First-principles data

CsBiIn2Br6 in R3
functional: r2SCAN shifted to the HSE06 gap+SOC
refractive index at 589 nm (across c): 2.39
refractive index at 589 nm (along c): 2.70

Ru(10-11) [P6_3/mmc]/SiO2(10-10) [P3_221]
functional: r2SCAN+rVV10
shortest distance across: 2.09 Å